DFT results

Q: What does TM give for AgInSn2 (P4/mmm)?
A: The cell volume V (Z = 1) is 92.75 Å³ and the volume per atom is 23.19 Å³.

Task: estimate the PW91 result for rock-salt TiC (Fm3̄m).
Answer: conventional cell volume 81.36 Å³ and number of atoms in the cell 8